VWMo14 [Cmmm]; r2SCAN; formation energy from the elements: -0.03 eV/atom
Y4ZrSc3P4 [C2/m]; r2SCAN; mass per unit volume: 4.674 g/cm³; mean nearest-neighbour distance: 2.864 angstrom; unit cell dimension a: 5.720 angstrom; b-axis lattice constant: 15.33 angstrom; unit-cell edge length c: 5.720 angstrom; lattice parameter β (conventional cell): 90.09 °
SrGe2As2 [P42mc]; r2SCAN+rVV10; G: 29.7 GPa; Young's modulus of elasticity: 75.2 GPa; Poisson ratio: 0.27; mass per unit volume: 5.08 g/cm³; bulk modulus (K): 53.5 GPa; elastic anisotropy (universal index): 0.96
SrCuSb [P-6m2]; r2SCAN+rVV10; shortest Cu–Sb bond length: 2.57 angstrom; shortest Sr–Sb bond length: 3.43 angstrom
Sr3Ge2B6O16 [P-1], Ge on B's site, site 2i at 0.27 0.74 0.3; r2SCAN with HSE06 band edges; (-/+) CTL above the VBM: 4.09 eV; (-/+) CTL below the CBM: 2.51 eV
Na3PrTb2Te6 [C2/m]; r2SCAN+rVV10; electron effective mass along the a axis: 0.40 mₑ; b-axis electron effective mass: 0.40 mₑ; m_e* (⊥ ab): 0.59 mₑ
Ni3Rh13 [Amm2]; r2SCAN; Fermi-level density of states: 1.20 per eV per atom
PbTi3O7 [P21/m]; r2SCAN shifted to the HSE06 gap; RI (λ = 589 nm, ⊥ ab plane): 2.39; refractive index n_b at 589 nm: 2.42; n_a(589 nm): 2.47
TaNi6Sn [P4/mmm], biaxial ε_∥ = +1%, (110) plane; PET-OMat-S (machine-learned potential); average volume per atom: 12.8 Å3/atom
CaAs2O6 [P-31m], Ca self-interstitial; HSE06 (remark: further charges may be stable); (0/2+) CTL above the VBM: 3.97 eV; (0/2+) CTL below the CBM: 1.74 eV
FeIr4Mg3 [P4/mmm]; r2SCAN+SOC; net magnetization: 0.47 Bohr magnetons per atom
ordered Cd0.75Zn0.25Se0.75Te0.25 [Pm], neutral vacant Se site (site 1 of 3), 32-atom supercell, referenced to the pure elements; r2SCAN; formation energy: 3.14 eV
GdPtF7 [P21/c]; r2SCAN; shortest Pt–F bond length: 1.94 angstrom; shortest Gd–F bond length: 2.20 angstrom
Co6NiTa2V2 [P3m1]; MACE-MPA-0 (machine-learned potential); average volume per atom: 12.7 Å3/atom
TlScTe2 [R3m]; HSE06; theoretical band gap: 0.56 eV
InCr(BF4)F2 [P1]; r2SCAN+U; energy above hull (E_hull): 92 meV/atom; mass per unit volume: 3.28 g/cm³
TiPd2Zn3 [P4mm]; r2SCAN; net magnetization: 0.00 Bohr magnetons per atom
Sc8AsSe4S3 [R-3m]; r2SCAN; ε_2^inter(3 eV): 3.6; ε_2^inter(5 eV): 8.0
iron monoaluminide deposited on 3C-SiC(001); r2SCAN with HSE06 band edges (remark: this method failed its lab check); barrier height Φ_Bn: 0.63 eV; barrier height Φ_Bp: 1.59 eV
Ti2Nb3Pd [P-1]; r2SCAN; ħω_p: 3.24 eV; v_F,rms: 2.80 ×10⁵ m/s; ρ_0 × λ: 14.4 ×10⁻¹⁶ Ω m²; ω_p,min: 2.60 eV; maximum plasma energy ħω_p: 3.60 eV; figure of merit ρλ along the optimal transport axis: 12.2 ×10⁻¹⁶ Ω m²
CoC2N2S2 [P-1]; rVV10; mass per unit volume: 2.690 g/cm³; mean nearest-neighbour distance: 1.411 angstrom; unit cell dimension a: 3.673 angstrom; b-axis lattice constant: 5.403 angstrom; unit-cell edge length c: 5.929 angstrom; average of the 2 shortest interatomic distances from the Co site: 1.855 angstrom; vs experimental value: CoC2N2S2 (C2/m): density 1.955 g/cm³
YIrGe2 [Immm]; r2SCAN + spin-orbit coupling (remark: The undoped crystal's own electrons and holes change the coefficient by 10 μV/K or more up to 10²¹ per cm³ at 300 K, up to 10²¹ at 600 K and up to 10²¹ at 900 K, and the second set's often at heavier doping and lower temperature too. Those values, of which some even have their sign reversed, hang on the overlap, and on giving electrons and holes the same relaxation time. HSE06 gives these bands no gap); thermopower of the undoped material at 300 K assuming DOS-proportional scattering: -10 μV K⁻¹; thermopower of the undoped material at 600 K assuming DOS-proportional scattering: -16 μV K⁻¹; thermopower of the undoped material at 900 K assuming DOS-proportional scattering: -16 μV K⁻¹
diamond cubic Si [Fd-3m], Al on Si's site next to interstitial F; r2SCAN; complex binding energy (Al_Si′ + F_i^• ⇌ (Al_Si–F_i)^×, positive means attraction): 1.29 eV
Nb4MoFe [P4/mmm]; r2SCAN + spin-orbit coupling; iron orbital moment m_orb for S ∥ c: 0.039 μ_B; μ_orb of Fe (spins ∥ a): 0.040 μ_B